With PBEsol+DMFT at 600 K with a fixed double counting, we obtain for TiTaN (P3m1) (double counting: fixed, bands: pbesol, kelvin: 600) a magnetic-ion PDOS normalized to the total DOS at the poorer DMFT gap edge (0 when the gap is absent or determined by a wide band) of 0.00 %.
Calculations on Al3VO6 (R3) with r2SCAN+U yield a volumetric mass density of 4.23 g/cc and an energy relative to competing phases of 31 meV/atom.
Calculations on Fr4ZnAs2 (R-3m) with HSE yield a min. optical phonon freq. at Γ (imag. as negative) of 23.56 cm⁻¹.
Calculations on ErScO2Te (P21/m) with r²SCAN yield an E_form of -3.19 eV/atom.
With r²SCAN, we obtain for SrLaCu2As2 (P-3m1) a volumetric mass density of 6.361 g/cc, a mean NN distance of 2.682 Å, a cell length a of 4.190 Å, a length of lattice vector c of 8.643 Å and a Cu-site bond length averaged over the 3 nearest neighbours of 2.423 Å.
With r²SCAN, we obtain for SrAg2GaS4 (I-42m) an average net Bader charge per Ag atom of 0.46 e, an average net Bader charge per Sr atom of 1.58 e, an average net Bader charge per Ga atom of 1.30 e and an average net Bader charge per S atom of -0.95 e.
With GGA-PBEsol, we obtain for the (110) surface of Co2GaGe (Fm-3m) (6.1 Å film) a vacuum work function of 4.88 eV.
With r²SCAN, we obtain for Sc4FeGa (P-1) a N(E_F) of 0.55 per eV per atom.
With r²SCAN, we obtain for Y2ZnSi2 (P4/mbm) a silicon electric field gradient (V_zz) of -3.76 ×10²¹ V/m² and a η of the EFG at Si of 0.14.
Calculations on the Cl_S defect (site 2 of 6) in a sheet of W4MoS6Te4 (1 of 18 replaced) with r2SCAN+D3(BJ)-ATM (remark: doubtful: it includes the strain energy of another functional's geometry) yield a ΔE_sub of 1.23 eV.
Calculations on CrTh3N6 (Cmc21) with r²SCAN yield an average volume per atom of 15.5 Å^3/atom.
With r2SCAN+rVV10, we obtain for La5InTe4 (I4/m) an interband ε_2 at 0.5 eV of 25, an interband ε_2 at 0.75 eV of 14, an interband ε_2 at 1 eV of 17, an interband ε_2 at 1.25 eV of 13, an interband ε_2 at 1.5 eV of 10 and an interband ε_2 at 2 eV of 7.8.